Computed values

[HSE06] murdochite-type Ni6MnO8: HSE06 Young's modulus = 245 GPa, shear modulus μ = 95.9 GPa, K = 184 GPa, minimum shear modulus = 90.3 GPa, Pugh's ratio B/G = 1.92
[HSE06] Bi2Pa2NpHfO12 (space group C2/m, no. 12): HSE06 Young's modulus = 211 GPa, shear modulus calculated with the HSE06 hybrid functional = 80 GPa, K_HSE06 = 205 GPa, acoustic impedance Z = 57.2 MRayl